Simulation summary

With DFT-r2SCAN, we obtain for the 151Eu Mössbauer spectrum of Na₂Eu(CO₃)F₃ in Pbca, orthorhombic an isomer shift against EuF3 (Eu) of 0.7 mm/s.
Calculations on the 151Eu Mössbauer spectrum of EuCo₂Si₂ in I4/mmm, tetragonal with DFT-r2SCAN yield an isomer shift against EuF3 (Eu) of -5.5 mm/s, a quadrupole coupling (Eu) of -10.81 mm/s, a field gradient Vzz (Eu) of -8.60 ×10²¹ V/m² and a field gradient's asymmetry (Eu) of 0.00.
Calculations on the 151Eu Mössbauer spectrum of Rb₃EuSi₂O₇ in P6₃/mmc, hexagonal with DFT-r2SCAN yield an isomer shift against EuF3 (Eu) of 1.7 mm/s.
With r²SCAN+rVV10, we obtain for the 151Eu Mössbauer spectrum of Ba3EuBr8 in I4/mmm an isomer shift against EuF3 (Eu) of -15.2 mm/s, a quadrupole coupling (Eu) of 0.03 mm/s, a field gradient Vzz (Eu) of 0.022 ×10²¹ V/m² and a field gradient's asymmetry (Eu) of 0.00.
With DFT-r2SCAN, we obtain for the 151Eu Mössbauer spectrum of Eu₂BN₂Cl in R3̄m, rhombohedral an isomer shift against EuF3 (Eu) of -11.3 mm/s, a quadrupole coupling (Eu) of 24.68 mm/s, a field gradient Vzz (Eu) of 19.6 ×10²¹ V/m² and a field gradient's asymmetry (Eu) of 0.00.